{"formula": "tetragonal strontium iron arsenide (SrFe2As2)", "sg": "I4/mmm, no. 139", "xc": "PBE", "remark": "doubtful", "volume of the conventional unit cell (10 atoms) [Å³]": 183.9}
{"formula": "SnTe2", "sg": "Fd-3m", "xc": "LDA", "unit cell volume (Z = 16) [Å³]": 1476}